{"formula": "Ga4Ir3La2Ru", "sg": "#115", "case": "193Ir Mössbauer spectroscopy", "xc": "r2SCAN", "average Mössbauer isomer shift (IS) referenced to iridium metal [mm/s]": 0.77}
{"formula": "FeIr5", "sg": "#8", "case": "193Ir Mössbauer spectroscopy", "xc": "r2SCAN", "average Mössbauer isomer shift (IS) referenced to iridium metal [mm/s]": 0.17}